Crystal & Method & d_min (film–substrate) [Å] & Interface dipole potential step ΔV [eV] \\
\hline
cubic Mo(100) grown on tetragonal Zr3GeO8(001) & r2SCAN+rVV10 & 2.04 & -0.606 \\